Simulation summary

Crystal	Space group	Case	Functional	Remark	Result
baddeleyite-type HfO₂	-	C-C pair (CO–CO)	PBE0	C_O–C_O(+6) may not be converged; a level of C_O–C_O may be missing	E_bind (> 0 is attractive) for (C_{O}-C_{O})•••••• formed from C_{O}••• + C_{O}••• 2.21 eV
hafnium zirconium oxide (HfZrO₄)	Pc, No. 7	Ta-Ga pair (TaHf–GaHf), alloy in an ordered configuration	HSE06	-	E_bind (> 0 is attractive) for (Ga_{Hf}-Ta_{Hf})• formed from Ga_{Hf}× + Ta_{Hf}• 0.21 eV; E_bind (> 0 is attractive) for (Ga_{Hf}-Ta_{Hf})× formed from Ga_{Hf}′ + Ta_{Hf}• 0.35 eV; E_bind (> 0 is attractive) for (Ga_{Hf}-Ta_{Hf})′ formed from Ga_{Hf}′ + Ta_{Hf}× 0.07 eV; E_bind (> 0 is attractive) for (Ga_{Hf}-Ta_{Hf})′′ formed from Ga_{Hf}′ + Ta_{Hf}′ 0.03 eV
monoclinic ZrO2	P21/c	Cl on O's site next to F on O's site	HSE06	the host may rearrange around Cl_O(+3)	E_bind (> 0 is attractive) for (Cl_{O}-F_{O})•••• formed from Cl_{O}••• + F_{O}• -0.44 eV
4H-SiC	P6₃mc, No. 186	F-P pair (Fᵢ–P_{C})	r²SCAN	P_C–F_i(+2) is lower with its parts further apart	E_bind (> 0 is attractive) for (P_{C}-Fᵢ)•• formed from P_{C}• + Fᵢ• -0.07 eV
diamond cubic Si	Fd-3m	interstitial N next to interstitial N	HSE06	-	E_bind (> 0 is attractive) for (Nᵢ-Nᵢ)× formed from Nᵢ× + Nᵢ× 4.00 eV
gallium nitride (GaN)	-	H-vacancy pair (Hᵢ–V_{N})	HSE06	-	E_bind (> 0 is attractive) for n-type limit, E_F = E_c 1.78 eV; E_bind (> 0 is attractive) for neutral defects 2.51 eV
low quartz (SiO₂)	-	S-C pair (SO–CO)	HSE06	C_O–S_O(+3) may not be converged; S_O(+2) may not be converged; the host may rearrange around S_O(+2)	E_bind (> 0 is attractive) for p-type limit, E_F = E_v 0.68 eV